{"formula": "YHf2In4", "sg": "I4/mmm", "xc": "r²SCAN", "ε2 at 3 eV excluding the intraband (Drude) term": 13, "ε2 at 5 eV excluding the intraband (Drude) term": 11}
{"formula": "VNi2Pt2", "sg": "C2/m", "xc": "r²SCAN", "ε2 at 0.5 eV excluding the intraband (Drude) term": 88, "ε2 at 0.75 eV excluding the intraband (Drude) term": 57, "ε2 at 1 eV excluding the intraband (Drude) term": 52, "ε2 at 1.25 eV excluding the intraband (Drude) term": 60, "ε2 at 1.5 eV excluding the intraband (Drude) term": 58, "ε2 at 2 eV excluding the intraband (Drude) term": 39}
{"formula": "orthorhombic MgCu3Au4", "sg": "Pmma, #51", "xc": "r²SCAN", "ε2 at 0.5 eV excluding the intraband (Drude) term": 128, "ε2 at 0.75 eV excluding the intraband (Drude) term": 56, "ε2 at 1 eV excluding the intraband (Drude) term": 31, "ε2 at 1.25 eV excluding the intraband (Drude) term": 15, "ε2 at 1.5 eV excluding the intraband (Drude) term": 8.1, "ε2 at 2 eV excluding the intraband (Drude) term": 7.5}
{"formula": "rhombohedral Cs4Au7Sn2", "sg": "R-3m, #166", "xc": "r²SCAN", "ε2 at 0.5 eV excluding the intraband (Drude) term": 17, "ε2 at 0.75 eV excluding the intraband (Drude) term": 12, "ε2 at 1 eV excluding the intraband (Drude) term": 6.4, "ε2 at 1.25 eV excluding the intraband (Drude) term": 8.2, "ε2 at 1.5 eV excluding the intraband (Drude) term": 9.8, "ε2 at 2 eV excluding the intraband (Drude) term": 6.7}
{"formula": "tetragonal Sr2CaLaPt", "sg": "P4/mmm, #123", "xc": "r²SCAN", "ε2 at 0.5 eV excluding the intraband (Drude) term": 54, "ε2 at 0.75 eV excluding the intraband (Drude) term": 35, "ε2 at 1 eV excluding the intraband (Drude) term": 24, "ε2 at 1.25 eV excluding the intraband (Drude) term": 21, "ε2 at 1.5 eV excluding the intraband (Drude) term": 17, "ε2 at 2 eV excluding the intraband (Drude) term": 7.6}
{"formula": "tetragonal Ca2Pt4AuGa3", "sg": "P-4m2, #115", "xc": "r²SCAN", "ε2 at 0.5 eV excluding the intraband (Drude) term": 66, "ε2 at 0.75 eV excluding the intraband (Drude) term": 50, "ε2 at 1 eV excluding the intraband (Drude) term": 37, "ε2 at 1.25 eV excluding the intraband (Drude) term": 30, "ε2 at 1.5 eV excluding the intraband (Drude) term": 23, "ε2 at 2 eV excluding the intraband (Drude) term": 16}
{"formula": "orthorhombic TaCuGe", "sg": "Pnma, #62", "xc": "r²SCAN", "ε2 at 0.5 eV excluding the intraband (Drude) term": 71, "ε2 at 0.75 eV excluding the intraband (Drude) term": 52, "ε2 at 1 eV excluding the intraband (Drude) term": 36, "ε2 at 1.25 eV excluding the intraband (Drude) term": 29, "ε2 at 1.5 eV excluding the intraband (Drude) term": 24, "ε2 at 2 eV excluding the intraband (Drude) term": 19}
{"formula": "rhombohedral In6Bi", "sg": "R-3, #148", "xc": "r²SCAN", "ε2 at 0.5 eV excluding the intraband (Drude) term": 124, "ε2 at 0.75 eV excluding the intraband (Drude) term": 73, "ε2 at 1 eV excluding the intraband (Drude) term": 51, "ε2 at 1.25 eV excluding the intraband (Drude) term": 52, "ε2 at 1.5 eV excluding the intraband (Drude) term": 38, "ε2 at 2 eV excluding the intraband (Drude) term": 19}
{"formula": "orthorhombic Zr2Rh5Si", "sg": "Pbam, #55", "xc": "r²SCAN", "ε2 at 0.5 eV excluding the intraband (Drude) term": 40, "ε2 at 0.75 eV excluding the intraband (Drude) term": 25, "ε2 at 1 eV excluding the intraband (Drude) term": 26, "ε2 at 1.25 eV excluding the intraband (Drude) term": 23, "ε2 at 1.5 eV excluding the intraband (Drude) term": 24, "ε2 at 2 eV excluding the intraband (Drude) term": 28}
{"formula": "orthorhombic LaRuGa4", "sg": "Pmma, #51", "xc": "r²SCAN", "ε2 at 0.5 eV excluding the intraband (Drude) term": 23, "ε2 at 0.75 eV excluding the intraband (Drude) term": 20, "ε2 at 1 eV excluding the intraband (Drude) term": 24, "ε2 at 1.25 eV excluding the intraband (Drude) term": 26, "ε2 at 1.5 eV excluding the intraband (Drude) term": 28, "ε2 at 2 eV excluding the intraband (Drude) term": 25}
{"formula": "La3Pd7B2", "sg": "R-3m", "xc": "r²SCAN", "ε2 at 0.5 eV excluding the intraband (Drude) term": 52, "ε2 at 0.75 eV excluding the intraband (Drude) term": 38, "ε2 at 1 eV excluding the intraband (Drude) term": 33, "ε2 at 1.25 eV excluding the intraband (Drude) term": 29, "ε2 at 1.5 eV excluding the intraband (Drude) term": 25, "ε2 at 2 eV excluding the intraband (Drude) term": 18}
{"formula": "orthorhombic Sr3Pd6As4P2", "sg": "Immm, #71", "xc": "r²SCAN", "ε2 at 0.5 eV excluding the intraband (Drude) term": 42, "ε2 at 0.75 eV excluding the intraband (Drude) term": 32, "ε2 at 1 eV excluding the intraband (Drude) term": 23, "ε2 at 1.25 eV excluding the intraband (Drude) term": 14, "ε2 at 1.5 eV excluding the intraband (Drude) term": 12, "ε2 at 2 eV excluding the intraband (Drude) term": 12}
{"formula": "monoclinic Y6Si2Te3Se", "sg": "C2/m, #12", "xc": "r2SCAN+rVV10", "ε2 at 0.5 eV excluding the intraband (Drude) term": 11, "ε2 at 0.75 eV excluding the intraband (Drude) term": 3.6, "ε2 at 1 eV excluding the intraband (Drude) term": 2.3, "ε2 at 1.25 eV excluding the intraband (Drude) term": 5.0, "ε2 at 1.5 eV excluding the intraband (Drude) term": 8.6, "ε2 at 2 eV excluding the intraband (Drude) term": 9.1}
{"formula": "tetragonal Ba2Pt4GaSn3", "sg": "P-4m2, #115", "xc": "r²SCAN", "ε2 at 0.5 eV excluding the intraband (Drude) term": 68, "ε2 at 0.75 eV excluding the intraband (Drude) term": 52, "ε2 at 1 eV excluding the intraband (Drude) term": 37, "ε2 at 1.25 eV excluding the intraband (Drude) term": 25, "ε2 at 1.5 eV excluding the intraband (Drude) term": 20, "ε2 at 2 eV excluding the intraband (Drude) term": 15}
{"formula": "tetragonal YbHfRh2", "sg": "P4/mmm, #123", "xc": "r²SCAN", "ε2 at 3 eV excluding the intraband (Drude) term": 9.0, "ε2 at 5 eV excluding the intraband (Drude) term": 11}
{"formula": "Y6PdP2Se3", "sg": "C2/m", "xc": "r²SCAN", "ε2 at 0.5 eV excluding the intraband (Drude) term": 47, "ε2 at 0.75 eV excluding the intraband (Drude) term": 29, "ε2 at 1 eV excluding the intraband (Drude) term": 23, "ε2 at 1.25 eV excluding the intraband (Drude) term": 11, "ε2 at 1.5 eV excluding the intraband (Drude) term": 6.3, "ε2 at 2 eV excluding the intraband (Drude) term": 3.9}
{"formula": "monoclinic Ba3Rh4In2", "sg": "C2/m, #12", "xc": "r²SCAN", "ε2 at 3 eV excluding the intraband (Drude) term": 11, "ε2 at 5 eV excluding the intraband (Drude) term": 3.3}
{"formula": "rhombohedral Sc4Rh2CuGa", "sg": "R-3m, #166", "xc": "r²SCAN", "ε2 at 0.5 eV excluding the intraband (Drude) term": 91, "ε2 at 0.75 eV excluding the intraband (Drude) term": 50, "ε2 at 1 eV excluding the intraband (Drude) term": 24, "ε2 at 1.25 eV excluding the intraband (Drude) term": 11, "ε2 at 1.5 eV excluding the intraband (Drude) term": 7.3, "ε2 at 2 eV excluding the intraband (Drude) term": 6.5}
{"formula": "rhombohedral Ti2CBi", "sg": "R-3m, #166", "xc": "r²SCAN", "ε2 at 3 eV excluding the intraband (Drude) term": 13, "ε2 at 5 eV excluding the intraband (Drude) term": 13}
{"formula": "cubic TiTaCrCo", "sg": "F-43m, #216", "xc": "r²SCAN", "ε2 at 3 eV excluding the intraband (Drude) term": 23, "ε2 at 5 eV excluding the intraband (Drude) term": 15}
{"formula": "CuAgAu2", "sg": "Pmm2", "xc": "r²SCAN", "ε2 at 3 eV excluding the intraband (Drude) term": 6.9, "ε2 at 5 eV excluding the intraband (Drude) term": 4.3}
{"formula": "tetragonal MgNiRh2B", "sg": "P4/mmm, #123", "xc": "r²SCAN", "ε2 at 3 eV excluding the intraband (Drude) term": 11, "ε2 at 5 eV excluding the intraband (Drude) term": 5.4}
{"formula": "tetragonal Ca2NiRh3Ga4", "sg": "P-4m2, #115", "xc": "r²SCAN", "ε2 at 0.5 eV excluding the intraband (Drude) term": 73, "ε2 at 0.75 eV excluding the intraband (Drude) term": 77, "ε2 at 1 eV excluding the intraband (Drude) term": 44, "ε2 at 1.25 eV excluding the intraband (Drude) term": 34, "ε2 at 1.5 eV excluding the intraband (Drude) term": 26, "ε2 at 2 eV excluding the intraband (Drude) term": 15}
{"formula": "orthorhombic Mg2Au8In", "sg": "Immm, #71", "xc": "r²SCAN", "ε2 at 3 eV excluding the intraband (Drude) term": 6.0, "ε2 at 5 eV excluding the intraband (Drude) term": 4.1}
{"formula": "tetragonal FeCoIr2Be2Si2", "sg": "P-4m2, #115", "xc": "r²SCAN", "ε2 at 0.5 eV excluding the intraband (Drude) term": 22, "ε2 at 0.75 eV excluding the intraband (Drude) term": 16, "ε2 at 1 eV excluding the intraband (Drude) term": 17, "ε2 at 1.25 eV excluding the intraband (Drude) term": 16, "ε2 at 1.5 eV excluding the intraband (Drude) term": 15, "ε2 at 2 eV excluding the intraband (Drude) term": 15}
{"formula": "monoclinic ScZr2Zn", "sg": "Cm, #8", "xc": "r²SCAN", "ε2 at 3 eV excluding the intraband (Drude) term": 15, "ε2 at 5 eV excluding the intraband (Drude) term": 6.7}
{"formula": "rhombohedral SrCu4As2", "sg": "R-3m, #166", "xc": "r²SCAN", "ε2 at 0.5 eV excluding the intraband (Drude) term": 11, "ε2 at 0.75 eV excluding the intraband (Drude) term": 4.1, "ε2 at 1 eV excluding the intraband (Drude) term": 3.9, "ε2 at 1.25 eV excluding the intraband (Drude) term": 5.9, "ε2 at 1.5 eV excluding the intraband (Drude) term": 16, "ε2 at 2 eV excluding the intraband (Drude) term": 19}
{"formula": "tetragonal YCo2GeSi", "sg": "I4mm, #107", "xc": "r²SCAN", "ε2 at 0.5 eV excluding the intraband (Drude) term": 50, "ε2 at 0.75 eV excluding the intraband (Drude) term": 38, "ε2 at 1 eV excluding the intraband (Drude) term": 27, "ε2 at 1.25 eV excluding the intraband (Drude) term": 20, "ε2 at 1.5 eV excluding the intraband (Drude) term": 18, "ε2 at 2 eV excluding the intraband (Drude) term": 12}
{"formula": "rhombohedral Sc4RhIr2Ga", "sg": "R-3m, #166", "xc": "r²SCAN", "ε2 at 0.5 eV excluding the intraband (Drude) term": 77, "ε2 at 0.75 eV excluding the intraband (Drude) term": 78, "ε2 at 1 eV excluding the intraband (Drude) term": 52, "ε2 at 1.25 eV excluding the intraband (Drude) term": 25, "ε2 at 1.5 eV excluding the intraband (Drude) term": 15, "ε2 at 2 eV excluding the intraband (Drude) term": 8.7}
{"formula": "cubic V3Sn", "sg": "Pm-3n, #223", "xc": "r²SCAN", "ε2 at 3 eV excluding the intraband (Drude) term": 21, "ε2 at 5 eV excluding the intraband (Drude) term": 8.1}
{"formula": "tetragonal Sc5CS4", "sg": "I4/m, #87", "xc": "r²SCAN", "ε2 at 0.5 eV excluding the intraband (Drude) term": 16, "ε2 at 0.75 eV excluding the intraband (Drude) term": 7.8, "ε2 at 1 eV excluding the intraband (Drude) term": 6.0, "ε2 at 1.25 eV excluding the intraband (Drude) term": 3.8, "ε2 at 1.5 eV excluding the intraband (Drude) term": 2.9, "ε2 at 2 eV excluding the intraband (Drude) term": 2.5}
{"formula": "Y6P5Se", "sg": "C2/m", "xc": "r²SCAN", "ε2 at 0.5 eV excluding the intraband (Drude) term": 0.34, "ε2 at 0.75 eV excluding the intraband (Drude) term": 0.11, "ε2 at 1 eV excluding the intraband (Drude) term": 0.05, "ε2 at 1.25 eV excluding the intraband (Drude) term": 0.03, "ε2 at 1.5 eV excluding the intraband (Drude) term": 0.21, "ε2 at 2 eV excluding the intraband (Drude) term": 6.9}